Computed values

At the r2SCAN with HSE06 band edges level, a substitutional europium impurity at the calcium site (Eu$_{\mathrm{Ca}}$) in MgCa$_2$O$_3$ [P$\bar{3}$m1] (in the growth environment that most promotes this defect) shows a defect formation energy at the valence band maximum (q = +2) of -3.19 eV, a defect formation energy at the valence band maximum (q = +1) of -2.68 eV and a defect formation energy at the valence band maximum (q = -1) of 6.45 eV.